{"formula": "thallium lead iodide (TlPbI3)", "sg": "Cmcm", "case": "(011) surface plane, I-terminated, with I and I beneath", "xc": "r2SCAN+rVV10", "directionally averaged tensile surface stress [N/m]": 0.3}
{"formula": "(101) GdPd2Ge2 surface", "sg": "I4/mmm", "case": "terminated by half a layer of Gd, with Pd beneath", "xc": "r²SCAN", "directionally averaged tensile surface stress [N/m]": 0.9}
{"formula": "Cu4Si", "sg": "I4/m", "case": "(110) surface, ending in half a plane of Si over Cu", "xc": "r²SCAN", "directionally averaged tensile surface stress [N/m]": 1.3}
{"formula": "Sr5In2Bi6", "sg": "Pbam", "case": "(100) surface, ending in Bi (out of SrBi) over Sr (out of SrBi2), In, Sr, Bi, SrBi, 2 Bi (out of SrBi2), Sr (out of SrBi) and In", "xc": "r2SCAN+rVV10", "directionally averaged tensile surface stress [N/m]": 0.3}
{"formula": "(100) HgZnTe2 surface", "sg": "P-4m2", "case": "terminated by half a layer of ZnTe, with HgTe beneath", "xc": "r2SCAN+rVV10", "directionally averaged tensile surface stress [N/m]": 0.2}
{"formula": "NdPt2B", "sg": "P6222", "case": "(10-10) surface, ending in half a plane of NdB over 2 Pt", "xc": "r²SCAN", "directionally averaged tensile surface stress [N/m]": 1.1}
{"formula": "(001) MgHg2 surface", "sg": "I4/mmm", "case": "Hg-terminated, with Mg beneath", "xc": "r²SCAN", "directionally averaged tensile surface stress [N/m]": 2.3}
{"formula": "(100) Sr5As4 surface", "sg": "Cmce", "case": "As-terminated, with 2 Sr beneath", "xc": "r2SCAN+rVV10", "directionally averaged tensile surface stress [N/m]": 0.2}
{"formula": "C9H11Cd2NO13", "sg": "P-1", "case": "(100) surface, ending in H (out of H2O2) over half a plane of H, HO2 (out of H2O2) and 2 O", "xc": "r2SCAN+rVV10", "directionally averaged tensile surface stress [N/m]": 0.3}
{"formula": "(011) Ba2ZnAs2 surface", "sg": "Ibam", "case": "As-terminated, with Ba beneath", "xc": "r2SCAN+rVV10", "directionally averaged tensile surface stress [N/m]": 0.9}
{"formula": "SrCo2As2", "sg": "I4/mmm", "case": "(103) surface, ending in Co over As", "xc": "r²SCAN", "directionally averaged tensile surface stress [N/m]": 0.0}
{"formula": "(110) SrTiVO5 surface", "sg": "C2/c", "case": "O-terminated, with SrV beneath", "xc": "r²SCAN", "directionally averaged tensile surface stress [N/m]": 1.8}
{"formula": "BaTi2As2O", "sg": "P4/mmm", "case": "(100) surface, ending in half a plane of TiAs2 over BaTiO", "xc": "r²SCAN", "directionally averaged tensile surface stress [N/m]": 0.7}
{"formula": "(20-1) La2MgCo surface", "sg": "C2/m", "case": "La-terminated, with Mg beneath", "xc": "r²SCAN", "directionally averaged tensile surface stress [N/m]": -0.3}
{"formula": "(110) AgNbO(SeO3)2 surface", "sg": "Cmcm", "case": "O-terminated, with half a layer of Ag, Se and 3 O beneath", "xc": "r2SCAN+rVV10", "directionally averaged tensile surface stress [N/m]": -0.6}
{"formula": "(102) KCu4S3 surface", "sg": "P4/mmm", "case": "Cu-terminated, with Cu and S beneath", "xc": "r²SCAN", "directionally averaged tensile surface stress [N/m]": 0.0}
{"formula": "(001) epsilon-tricopper antimonide surface", "sg": "Pmmn", "case": "Sb-terminated, with Cu beneath", "xc": "r²SCAN", "directionally averaged tensile surface stress [N/m]": 2.1}
{"formula": "(100) Tl2PdSe2 surface", "sg": "Pbam", "case": "Se-terminated, with Tl beneath", "xc": "r2SCAN+rVV10", "directionally averaged tensile surface stress [N/m]": 0.7}
{"formula": "(001) CaPdAl surface", "sg": "Pbcm", "case": "terminated by half a layer of Al, with CaPd beneath", "xc": "r²SCAN", "directionally averaged tensile surface stress [N/m]": 0.8}
{"formula": "(110) MgHf2Pt2 surface", "sg": "P4/mbm", "case": "terminated by half a layer of Mg, with Hf beneath", "xc": "r²SCAN", "directionally averaged tensile surface stress [N/m]": 0.8}
{"formula": "(10-12) SrMg5P4 surface", "sg": "P-3m1", "case": "Mg-terminated, with Mg and P beneath", "xc": "r²SCAN", "directionally averaged tensile surface stress [N/m]": 0.7}
{"formula": "Ta5NbC6", "sg": "C2/m", "case": "(131) surface, ending in Ta5NbC6 over Ta5NbC6", "xc": "r²SCAN", "directionally averaged tensile surface stress [N/m]": 4.7}
{"formula": "(0001) Ti2Se3 surface", "sg": "R-3", "case": "terminated by half a layer of Ti, with 3 Se beneath", "xc": "r²SCAN", "directionally averaged tensile surface stress [N/m]": -0.5}
{"formula": "rubidium tetraiodozincate (Rb2ZnI4)", "sg": "P21/m", "case": "(011) surface plane, Rb-terminated, with I beneath", "xc": "r2SCAN+rVV10", "directionally averaged tensile surface stress [N/m]": 0.1}
{"formula": "(112) Mn3NiIr4 surface", "sg": "Pmmm", "case": "Mn3NiIr4-terminated, with Mn3NiIr4 beneath", "xc": "r²SCAN", "directionally averaged tensile surface stress [N/m]": 2.0}
{"formula": "(001) SrRhIrGa2 surface", "sg": "I-4m2", "case": "terminated by half a layer of Sr, with Ga beneath", "xc": "r²SCAN", "directionally averaged tensile surface stress [N/m]": 0.7}
{"formula": "β′-AgZn", "sg": "Pm-3m", "case": "(100) surface, ending in half a plane of Zn over Ag", "xc": "r²SCAN", "directionally averaged tensile surface stress [N/m]": 1.2}
{"formula": "LiTaO3", "sg": "Pnma", "case": "(011) surface, ending in O over half a plane of Li and TaO", "xc": "r²SCAN", "directionally averaged tensile surface stress [N/m]": -2.9}
{"formula": "(001) Gd2Ni2In surface", "sg": "Cmmm", "case": "terminated by half a layer of Gd, with Ni2In beneath", "xc": "r²SCAN", "directionally averaged tensile surface stress [N/m]": 1.0}
{"formula": "(100) Ba2MgAl2As4 surface", "sg": "C2/m", "case": "As-terminated, with Al beneath", "xc": "r2SCAN+rVV10", "directionally averaged tensile surface stress [N/m]": 0.1}
{"formula": "silver ditungstate (Ag2W2O7)", "sg": "P-1", "case": "(010) surface plane, terminated by half a layer of O, with O beneath", "xc": "r²SCAN", "directionally averaged tensile surface stress [N/m]": 1.0}
{"formula": "(10-10) Y9Al3O2 surface", "sg": "P-3m1", "case": "terminated by half a layer of Y, with YAlO, 2 Y and YAl beneath", "xc": "r²SCAN", "directionally averaged tensile surface stress [N/m]": 0.5}